{"formula": "WMo3", "sg": "Fm-3m, no. 225", "xc": "r2SCAN meta-GGA", "vibrational entropy at 50 K [J/(mol K)]": 5.6, "vibrational entropy at 100 K [J/(mol K)]": 30.4, "vibrational entropy at 200 K [J/(mol K)]": 80.4, "vibrational entropy at 298 K [J/(mol K)]": 116.0, "vibrational entropy at 600 K [J/(mol K)]": 183.2, "vibrational entropy at 1000 K [J/(mol K)]": 233.6}
{"formula": "Cr4Al13Si4", "sg": "F-43m", "xc": "r2SCAN meta-GGA", "vibrational entropy at 50 K [J/(mol K)]": 15, "vibrational entropy at 100 K [J/(mol K)]": 92, "vibrational entropy at 200 K [J/(mol K)]": 298, "vibrational entropy at 298 K [J/(mol K)]": 464, "vibrational entropy at 600 K [J/(mol K)]": 802, "vibrational entropy at 1000 K [J/(mol K)]": 1063}
{"formula": "CuNiSe2", "sg": "Pc, no. 7", "xc": "r2SCAN meta-GGA", "energy above the ground-state hull [meV/atom]": 80, "E_coh [eV/atom]": 3.62, "DOS at EF [per eV per atom]": 0.49, "bare Sommerfeld coefficient [mJ/(mol K²)]": 4.64, "crystallographic density Dx [g/cm³]": 6.93}
{"formula": "CaY2Rh2", "sg": "P4/mbm", "xc": "r2SCAN meta-GGA", "energy above the ground-state hull [meV/atom]": 74, "E_coh [eV/atom]": 4.87, "DOS at EF [per eV per atom]": 0.57, "bare Sommerfeld coefficient [mJ/(mol K²)]": 6.75, "crystallographic density Dx [g/cm³]": 6.16}
{"formula": "YScMgRu", "sg": "P4mm, no. 99", "xc": "r2SCAN meta-GGA", "energy above the ground-state hull [meV/atom]": 16, "E_coh [eV/atom]": 4.38, "DOS at EF [per eV per atom]": 0.53, "bare Sommerfeld coefficient [mJ/(mol K²)]": 5.00, "crystallographic density Dx [g/cm³]": 4.86}
{"formula": "Ru2CoSi", "sg": "F-43m, no. 216", "xc": "PBEsol+DMFT", "Sommerfeld constant [mJ/(mol K²)]": 93.80}
{"formula": "V4CAs2N", "sg": "P-3m1, no. 164", "xc": "r2SCAN meta-GGA", "energy above the ground-state hull [meV/atom]": 87, "E_coh [eV/atom]": 5.34, "DOS at EF [per eV per atom]": 0.66, "bare Sommerfeld coefficient [mJ/(mol K²)]": 12.32, "crystallographic density Dx [g/cm³]": 6.65}
{"formula": "W2Si", "sg": "Fddd, no. 70", "xc": "r2SCAN meta-GGA", "energy above the ground-state hull [meV/atom]": 0.0, "E_coh [eV/atom]": 7.03, "DOS at EF [per eV per atom]": 0.39, "bare Sommerfeld coefficient [mJ/(mol K²)]": 2.76, "crystallographic density Dx [g/cm³]": 15.21, "E_form (SOC) [eV/atom]": -0.136}
{"formula": "EuNpO4", "sg": "R-3m", "xc": "r²SCAN+U", "energy above the ground-state hull [meV/atom]": 0.0, "DOS at EF [per eV per atom]": 0.21, "bare Sommerfeld coefficient [mJ/(mol K²)]": 3.00, "crystallographic density Dx [g/cm³]": 9.56, "density of states at the Fermi level with spin-orbit coupling [per eV per atom]": 0.26}
{"formula": "ScMgGa", "sg": "P6_3/mmc, no. 194", "xc": "r2SCAN meta-GGA", "energy above the ground-state hull [meV/atom]": 54, "E_coh [eV/atom]": 3.29, "DOS at EF [per eV per atom]": 0.60, "bare Sommerfeld coefficient [mJ/(mol K²)]": 4.23, "crystallographic density Dx [g/cm³]": 3.93}
{"formula": "Ti2CSb", "sg": "P63/mmc", "xc": "PBEsol+DMFT", "Sommerfeld constant [mJ/(mol K²)]": 6.856}
{"formula": "Ba3CoC4", "sg": "C2/m", "xc": "r2SCAN meta-GGA", "energy above the ground-state hull [meV/atom]": 42, "E_coh [eV/atom]": 5.23, "DOS at EF [per eV per atom]": 0.34, "bare Sommerfeld coefficient [mJ/(mol K²)]": 6.48, "crystallographic density Dx [g/cm³]": 5.09}
{"formula": "Al3MoO6", "sg": "Ia-3, no. 206", "xc": "harmonic phonons (r²SCAN+U, with PBEsol+U's Born charges)", "ω_upper/ω_lower of the lowest-lying phonon gap (r2SCAN+U, 1 if none)": 1.06, "zero-point energy (r2SCAN+U) [meV/atom]": 82.5, "phonon entropy at 298 K calculated with r²SCAN+U [J/(mol K)]": 144, "harmonic lattice specific heat at T = 298 K at the r²SCAN+U level [J/(mol K)]": 170}
{"formula": "Sc2Se3", "sg": "R-3m, no. 166", "xc": "r²SCAN+rVV10", "vibrational entropy at 50 K [J/(mol K)]": 17.0, "vibrational entropy at 100 K [J/(mol K)]": 57.0, "vibrational entropy at 200 K [J/(mol K)]": 123.5, "vibrational entropy at 298 K [J/(mol K)]": 169.0, "vibrational entropy at 600 K [J/(mol K)]": 253.5, "vibrational entropy at 1000 K [J/(mol K)]": 316.5}
{"formula": "ZnSe", "sg": "R3m, no. 160", "xc": "r2SCAN meta-GGA", "vibrational entropy at 50 K [J/(mol K)]": 9.6, "vibrational entropy at 100 K [J/(mol K)]": 26.6, "vibrational entropy at 200 K [J/(mol K)]": 54.2, "vibrational entropy at 298 K [J/(mol K)]": 72.6, "vibrational entropy at 600 K [J/(mol K)]": 106.4, "vibrational entropy at 1000 K [J/(mol K)]": 131.6, "expt.": "ZnSe (cubic, F-43m): standard entropy 71.1 J/(mol K) (298 K)"}
{"formula": "Y8CuIn3", "sg": "P6_3mc, no. 186", "xc": "r2SCAN meta-GGA", "energy above the ground-state hull [meV/atom]": 0.0, "E_coh [eV/atom]": 4.09, "DOS at EF [per eV per atom]": 0.76, "bare Sommerfeld coefficient [mJ/(mol K²)]": 21.5, "crystallographic density Dx [g/cm³]": 5.59}